DFT results

orthorhombic ScRhIrZn in Pmmm
functional: r2SCAN meta-GGA
remark: metallic, and in good metals electrons carry most of the heat
Pugh's ratio B/G: 2.48
longitudinal sound velocity: 4.98 km/s
S-wave velocity VS: 2.55 km/s
mean sound speed: 2.86 km/s
Debye temperature: 346 K
minimum lattice contribution to the thermal conductivity: 0.93 W/(m·K)

hexagonal CsSnBi in P6₃mc
functional: r2SCAN+rVV10
Pugh's ratio B/G: 1.84
longitudinal sound velocity: 2.55 km/s
S-wave velocity VS: 1.43 km/s
mean sound speed: 1.59 km/s
Debye temperature: 136 K
minimum lattice contribution to the thermal conductivity: 0.25 W/(m·K)

MgPdZn2 in Pmmn
functional: r2SCAN meta-GGA
remark: metallic, and in good metals electrons carry most of the heat
Pugh's ratio B/G: 3.55
longitudinal sound velocity: 4.37 km/s
S-wave velocity VS: 1.98 km/s
mean sound speed: 2.23 km/s
Debye temperature: 269 K
minimum lattice contribution to the thermal conductivity: 0.76 W/(m·K)

Zr2Sn in Pnma
functional: r2SCAN meta-GGA
remark: metallic, and in good metals electrons carry most of the heat
Pugh's ratio B/G: 2.12
longitudinal sound velocity: 4.93 km/s
S-wave velocity VS: 2.65 km/s
mean sound speed: 2.96 km/s
Debye temperature: 313 K
minimum lattice contribution to the thermal conductivity: 0.72 W/(m·K)

monoclinic SnSbSe₄ in C2/m
functional: r2SCAN+rVV10
remark: metallic, and in good metals electrons carry most of the heat
Pugh's ratio B/G: 1.72
longitudinal sound velocity: 3.17 km/s
S-wave velocity VS: 1.82 km/s
mean sound speed: 2.02 km/s
Debye temperature: 202 K
minimum lattice contribution to the thermal conductivity: 0.43 W/(m·K)

Mg6Bi2AsN in Fm-3m
functional: r2SCAN meta-GGA
Pugh's ratio B/G: 1.68
longitudinal sound velocity: 4.61 km/s
S-wave velocity VS: 2.66 km/s
mean sound speed: 2.95 km/s
Debye temperature: 320 K
minimum lattice contribution to the thermal conductivity: 0.74 W/(m·K)

In(SeO3)(OH) in P-1
functional: r2SCAN meta-GGA
Pugh's ratio B/G: 1.88
longitudinal sound velocity: 3.90 km/s
S-wave velocity VS: 2.18 km/s
mean sound speed: 2.42 km/s
Debye temperature: 306 K
minimum lattice contribution to the thermal conductivity: 0.83 W/(m·K)

tetragonal PdAgZn₂ in P4/mmm
functional: r2SCAN meta-GGA
remark: metallic, and in good metals electrons carry most of the heat
Pugh's ratio B/G: 4.72
longitudinal sound velocity: 4.09 km/s
S-wave velocity VS: 1.66 km/s
mean sound speed: 1.88 km/s
Debye temperature: 229 K
minimum lattice contribution to the thermal conductivity: 0.69 W/(m·K)

V3PdPt12 in P4/mmm
functional: r2SCAN meta-GGA
remark: metallic, and in good metals electrons carry most of the heat
Pugh's ratio B/G: 2.50
longitudinal sound velocity: 4.60 km/s
S-wave velocity VS: 2.35 km/s
mean sound speed: 2.63 km/s
Debye temperature: 319 K
minimum lattice contribution to the thermal conductivity: 0.86 W/(m·K)

hexagonal La₃Mg₃IrIn₂ in P-62m
functional: r2SCAN meta-GGA
remark: metallic, and in good metals electrons carry most of the heat
Pugh's ratio B/G: 1.99
longitudinal sound velocity: 3.67 km/s
S-wave velocity VS: 2.01 km/s
mean sound speed: 2.24 km/s
Debye temperature: 223 K
minimum lattice contribution to the thermal conductivity: 0.48 W/(m·K)

tetragonal Ca₈As₅S in I-4
functional: r2SCAN+rVV10
remark: metallic, and in good metals electrons carry most of the heat
Pugh's ratio B/G: 1.77
longitudinal sound velocity: 5.02 km/s
S-wave velocity VS: 2.85 km/s
mean sound speed: 3.17 km/s
Debye temperature: 325 K
minimum lattice contribution to the thermal conductivity: 0.71 W/(m·K)

cubic V₆AlGe in Pm-3
functional: r2SCAN meta-GGA
remark: metallic, and in good metals electrons carry most of the heat
Pugh's ratio B/G: 3.26
longitudinal sound velocity: 6.44 km/s
S-wave velocity VS: 3.01 km/s
mean sound speed: 3.38 km/s
Debye temperature: 423 K
minimum lattice contribution to the thermal conductivity: 1.2 W/(m·K)